Simulation summary

crystal, space group, system, functional, remark, formation energy at the VBM for charge state +2 [eV], formation energy at the VBM for charge state +1 [eV], formation energy at the VBM for charge state 0 [eV]
Mg2In2Se5, P-3m1, "selenium vacancy, 1a site at x = 0, y = 0, z = 0, growth conditions giving the lowest defect formation energy", r2SCAN+rVV10 with HSE06 band edges, further charges may be stable, -1.08, 0.31, 1.74